NaCuCdSe2 (#13) | r2SCAN meta-GGA | formation energy relative to the convex hull: 62 meV atom⁻¹ | E_coh: 2.93 eV atom⁻¹ | density: 4.94 g/cm^3
KLiHgS2 (I-4m2) | r2SCAN meta-GGA | formation energy relative to the convex hull: 23 meV atom⁻¹ | E_coh: 2.76 eV atom⁻¹ | density: 4.42 g/cm^3 | formation enthalpy with spin-orbit coupling: -1.007 eV atom⁻¹